beta-Ga2O3 in C2/m, C on O's site next to F on O's site; HSE (remark: shallow levels aren't counted); lowest stable net charge: -1 e
monoclinic HfO2 in P21/c, F on O's site next to interstitial N; HSE (remark: F_O–N_i(-2) can rearrange into a lower defect; F_O–N_i can rearrange into a lower defect; shallow levels aren't counted); lowest stable net charge: -2 e
alpha-Al$_{2}$O$_{3}$ in R$\bar{3}$c, complex of a vacant aluminum site and zinc at the aluminum position; HSE (remark: Zn_Al–v_Al(-4) may not be converged; Zn_Al–v_Al can rearrange into a lower defect; shallow levels aren't counted); lowest stable net charge: -4 e